First-principles data

[LDA] HfZr3Si8 (P-1, triclinic) (remark: doubtful: it includes the strain energy of another functional's geometry): energy relative to the Cm ordering = 0.136 meV/atom